Compound, Symmetry, Functional, Result
CsCoTe2O8, C2/m, PBE+U, unit cell volume (24 atoms) 505.0 Å³; volume per atom 21.04 Å³
Na4Cd4P2BiSb, Pm, GGA-PBEsol, unit cell volume 296.5 Å³; number of atoms in the cell 12; volume per atom 24.71 Å³